First-principles data

Crystal  Space group  Case  Method  Result  measured
RhNbO4  P-421m  -  r²SCAN  energy above competing phases -25 meV/atom  -
V3BiSr2O11  P-1  Sr vacancy defect, 2i site, fractional coordinates 0.16, 0.61, 0.86, growth regime where this defect forms most readily  r2SCAN with HSE06 band edges  formation energy with Fermi level at valence band top (charge +4) 0.23 eV; formation energy with Fermi level at valence band top (charge +1) 2.32 eV; formation energy with Fermi level at valence band top (charge -2) 5.58 eV  -
CuFr2H3  C2/c  -  r²SCAN  mean Bader basin volume (Fr) 45.1 Å³; mean Bader basin volume (Cu) 19.8 Å³; mean Bader basin volume (H) 14.5 Å³  -
NiAu5  P4/mmm  -  r²SCAN  formation energy 0.04 eV per atom  -
BeSiS3  P4_2/mcm  -  r²SCAN  net magnetic moment 0.00 μB per atom  -
Sc3BO6  Cmc21  -  Boltzmann equation in r2SCAN  share of the lattice thermal conductivity that is tunnelling between modes at 300 K by the Boltzmann equation in r2SCAN 10.66 %; mean width of the phonons, as a share of their frequency, in r2SCAN at 300 K 1.7 %; mean lattice thermal conductivity at 300 K by the Boltzmann equation in r2SCAN 5.91 W/(m K)  -
BiAl7Ga8As8P8  P1  -  HSEsol  volume 21.8 Å³ per atom  -
NiCaSi2  R-3m  -  r²SCAN  electrons per atom (filled shells, Ni 3d) 8.9; band centre from the Fermi level (filled shells, Ni 3d) -2.59 eV; electrons per atom (filled shells, Si 3p) 3.2; band centre from the Fermi level (filled shells, Si 3p) -3.59 eV  -
AuSiAs  C2  -  HSE06 with spin–orbit coupling  undoped Seebeck coefficient (600 K) 96 μV/K; undoped Seebeck coefficient (900 K) 67 μV/K  -
TiFe3Ni12  P4/mmm  -  r²SCAN  volume 11.0 Å³ per atom  -
tetragonal palladium(II) sulfide  -  -  MACE-MPA-0 (a learned potential that was trained on PBE), at its own relaxed structure and not DFT's  formation energy -0.35 eV per atom  formation enthalpy = -75 kJ/mol
Zn11Mg12PbSe24  Pm  -  HSEsol  net magnetic moment 0.00 μB per atom  -